When HfZrNi2Cu2Al2 (P-4m2) is calculated with DFT-r2SCAN, the elastic stiffness constant C11 is 242 GPa, the elastic stiffness constant C12 is 100 GPa, the elastic stiffness constant C13 is 130 GPa, the elastic stiffness constant C33 is 211 GPa, the elastic stiffness constant C44 is 70.2 GPa and the elastic stiffness constant C66 is 41.1 GPa. We ran DFT-r2SCAN on GdMn2Ge2 (I4/mmm) and found that its elastic stiffness constant C11 is 149 GPa, its elastic stiffness constant C12 is 42.7 GPa, its elastic stiffness constant C13 is 51.2 GPa, its elastic stiffness constant C33 is 152 GPa, its elastic stiffness constant C44 is 52.4 GPa and its elastic stiffness constant C66 is 54.5 GPa. We ran DFT-r2SCAN on Cr2VS4 (Cm) and found that its elastic stiffness constant C11 is 144 GPa, its elastic stiffness constant C12 is 44.5 GPa, its elastic stiffness constant C13 is 42.2 GPa, its elastic stiffness constant C22 is 154 GPa, its elastic stiffness constant C23 is 55.9 GPa and its elastic stiffness constant C33 is 161 GPa. We ran DFT-r2SCAN on NaYMgWO6 (P21) and found that its elastic stiffness constant C46 is 0.0 GPa. When MgHfRh2 (Fm-3m) is calculated with DFT-r2SCAN, the elastic stiffness constant C11 is 280 GPa, the elastic stiffness constant C12 is 118 GPa and the elastic stiffness constant C44 is 79.2 GPa. We ran DFT-r2SCAN on RhPtGaAl (P4mm) (remark: elastically unstable) and found that its elastic stiffness constant C11 is 209 GPa, its elastic stiffness constant C12 is 253 GPa, its elastic stiffness constant C13 is 144 GPa, its elastic stiffness constant C33 is 363 GPa, its elastic stiffness constant C44 is 81.0 GPa and its elastic stiffness constant C66 is 90.1 GPa. We ran DFT-r2SCAN on Ba2Ni2Al (C2/c) and found that its elastic stiffness constant C11 is 33.0 GPa, its elastic stiffness constant C12 is 19.6 GPa, its elastic stiffness constant C13 is 18.5 GPa, its elastic stiffness constant C22 is 50.0 GPa, its elastic stiffness constant C23 is 27.1 GPa and its elastic stiffness constant C33 is 55.0 GPa. We ran r²SCAN+U on AgMnAs2O7 (C2) and found that its elastic stiffness constant C46 is -17.2 GPa.